Ga2Nb2Sc (P4/mbm, #127); r2SCAN; average interband contribution to Im(ε) in the 800–2500 nm range: 28
ordered Hg0.6Mg0.4S0.8Se0.2 (Imm2, #44); SevenNet-l3i5 (machine-learned potential); frequency of the highest optical mode at Γ in the computed cell: 251.4 1/cm
a-Zr33.33O66.67, Be substituting for Zr, mean over sites, Fermi level at the valence band's top, against hcp Be and ω-Zr; r2SCAN (remark: the same calculation in HSE06 failed its lab check; a learned potential made the glass); formation energy of the defect with charge 0: 6.95 eV; formation energy of the defect with charge -1: 8.14 eV; formation energy of the defect with charge -2: 8.50 eV
gallium vanadate (GaVO4) (I41/amd, #141), on the lattice of ScVO4; r2SCAN; ⟨dNN⟩: 1.787 Å; average distance from the Ga site to its 8 nearest neighbors: 2.262 Å
NdPm2Te6Tl3 (C2/m, #12); r2SCAN+rVV10; me* (DOS): 2.1 mₑ; effective density of states for electrons at T = 300 K: 7.9e+19 cm^-3; splitting between the lowest and second-lowest conduction bands: 0.25 eV; hole effective mass mp*: 0.22 mₑ; hole DOS effective mass: 0.21 mₑ; VB effective density of states at 300 K: 2.5e+18 cm^-3
Au4In4Sr3 (Immm, #71); r2SCAN; interband ε2 at 0.5 eV: 86; interband ε2 at 0.75 eV: 52; interband ε2 at 1 eV: 32; interband ε2 at 1.25 eV: 26; interband ε2 at 1.5 eV: 17; interband ε2 at 2 eV: 14
Cs2CaPuBr6 (Fm-3m); r2SCAN+U; magnetic moment per atom: 0.60 μB per atom
α-Bi2O5Se; r2SCAN+rVV10; calculated lowest direct bandgap: 3.359 eV
CuRh (I41/amd, #141); r2SCAN; heat of formation: 0.06 eV per atom
Ca3MoN4 (Pmn21, #31); r2SCAN; C11: 145 GPa; C12: 102 GPa; C13: 68.6 GPa; C22: 148 GPa; C23: 66.2 GPa; C33: 86.5 GPa
C18H18Cl2F4N2Pd (P-1, #2); r2SCAN+rVV10; shear modulus G: 4.0 GPa; E: 10.9 GPa; lateral contraction ratio ν: 0.36; density: 1.85 g/cm3; bulk modulus of elasticity: 12.3 GPa; elastic anisotropy index Aᵁ: 9.9
bixbyite In2O3 (Ia-3), Ga on In's site next to N on O's site; HSE06 (remark: shallow levels aren't counted); lowest stable net charge: -1 e
Mg3Pd2Y2 (C2/m, #12); r2SCAN; C46: 2.7 GPa
anti-K2NiF4-type Bi2Ca4O, electron transport; HSE06 with spin–orbit coupling; maximum power factor divided by relaxation time at 300 K with a Seebeck coefficient magnitude of at least 100 μV/K: 2.6 ×10¹⁰ W/(m K² s); maximum power factor divided by relaxation time at 600 K with a Seebeck coefficient magnitude of at least 100 μV/K: 7.8 ×10¹⁰ W/(m K² s); maximum power factor divided by relaxation time at 900 K with a Seebeck coefficient magnitude of at least 100 μV/K: 35 ×10¹⁰ W/(m K² s)
ordered CdSn0.5Si0.5P2 (101) surface (I-4, #82), a half-occupied layer of P termination above Cd, P and Sn, from the bulk band edges; r2SCAN; valence band maximum below the vacuum level: 5.01 eV
AlGaMgSc (Pmmm, #47); r2SCAN; interband ε2 at 3 eV: 13; interband ε2 at 5 eV: 12